Compound	Symmetry	Theory	Result
Ba2Sr3	R-3m	r²SCAN	volume of the conventional unit cell (hexagonal axes) 913.4 Å³; number of formula units Z 3; volume per atom 60.89 Å³
Ga2AsBi	No. 115	optB86b-vdW	unit cell volume (4 atoms) 91.11 Å³
Al4PSb3	No. 8	PET-OMat-S (machine-learned potential)	conventional cell volume 443.7 Å³; number of formula units Z 2
BaLa2Se3 (barium lanthanum selenide)	No. 164	optB86b-vdW	unit-cell volume (6 atoms) 180.4 Å³; volume per atom 30.07 Å³